{"formula": "C₁₃H₁₇FO₂", "sg": "C2", "xc": "r2SCAN+rVV10", "electrons per atom (filled shells, F 2p)": 5.2, "band centre from the valence band top (filled shells, F 2p) [eV]": -5.50}
{"formula": "HgTe₂Zn", "sg": "R3m", "xc": "r2SCAN+rVV10 shifted to the HSE06 gap", "refractive index at 589 nm (across c)": 3.42, "refractive index at 589 nm (along c)": 3.56}
{"formula": "Al₂BIr₂La", "sg": "P4/mmm", "xc": "MACE-MPA-0 (machine-learned potential)", "remark": "without LO-TO splitting", "highest zone-center phonon frequency [cm⁻¹]": 531}
{"formula": "a-AlMgO (atomic ratio Al:Mg:O = 28.6:14.3:57.1)", "case": "Clᵢ defect, site-averaged", "xc": "DFT (r2SCAN)", "remark": "the same calculation in HSE06 failed its lab check; a learned potential made the glass", "transition level above valence band (+1/0) [eV]": 0.48, "transition level above valence band (0/-1) [eV]": 0.47, "transition level above valence band (+1/-1) [eV]": 0.48}
{"formula": "Cr₂HfV₅", "sg": "I4/mmm", "xc": "DFT (r2SCAN)", "elastic constant C33 [GPa]": 270.0, "elastic constant C44 [GPa]": 15.52, "Poisson's ratio (Hill average)": 0.424, "longitudinal speed of sound in a polycrystal [km/s]": 5.264, "transverse speed of sound in a polycrystal [km/s]": 1.913, "elastic Debye temperature [K]": 270.3}
{"formula": "rock-salt europium(II) oxide", "experiment": "Debye temperature = 353 K", "xc": "LAK", "longitudinal speed of sound [km/s]": 4.86, "transverse speed of sound [km/s]": 2.74, "Debye temperature [K]": 353}
{"formula": "S₆SnTiZr", "sg": "P3m1", "xc": "HSE06+D3(BJ)", "volume [Å³ per atom]": 20.3}
{"formula": "BeHgS₄Zn₂", "sg": "R3m", "xc": "DFT (r2SCAN)", "remark": "doubtful: two programs disagree under PBEsol", "mean lattice thermal conductivity at 300 K [W/(m K)]": 2.644, "lattice thermal conductivity across the c axis at 300 K [W/(m K)]": 3.550, "lattice thermal conductivity along the c axis at 300 K [W/(m K)]": 0.833, "mean lattice thermal conductivity at 300 K with a single isotope of each element [W/(m K)]": 2.730}